| formula | space group | case | method | calculated band gap [eV] | measured |
|---|---|---|---|---|---|
| YAgTe2 | Fd-3m | - | HSE06 | 1.61 | - |
| Ba2Ca2P2O | #139 | - | r2SCAN+rVV10 | 0.76 | - |
| Ag7ZrF15 | #8 | - | HSE06 | 1.98 | - |
| Sb2BrClF4 | #6 | - | HSE06 | 5.01 | - |
| Cu2Be | #164 | - | r2SCAN | 0.00 | - |
| ZnO | F-43m | - | revTPSS | 0.57 | band gap 3.27 eV (zinc blende) |
| CsAsO3 | #28 | - | r2SCAN | 3.88 | - |
| ordered In0.5Al0.5N | #160 | biaxially strained by -1.6% in the (0001) plane | HSE06@PBE | 1.89 | In0.5Al0.5N (alloy, wurtzite, P63mc): optical gap 2.56 eV (film, sputtered on sapphire, degenerate n-type 10^20-10^21 cm-3, Burstein-Moss shifted) |